DFT results

crystal, space group, system, functional, result, expt.
Co6H, P-31m, -, r2SCAN, volume 9.4 Å³/atom, -
ytterbium oxysulfide, P-3m1, at 6 GPa, HSE06, lattice constant a 3.646 Å; lattice constant c 6.369 Å; density 9.289 g/cm³; mean distance to the nearest neighbour 2.296 Å; shortest distance from S to its first shell of neighbours 2.770 Å; longest distance from S to its first shell of neighbours 2.770 Å, "Yb2O2S (La2O3 type, P-3m1) at ambient pressure: a = 3.723, c = 6.503 Å; Yb2O2S (P-3m1) at ambient pressure: density = 8.69 g/cm³ (X-ray)"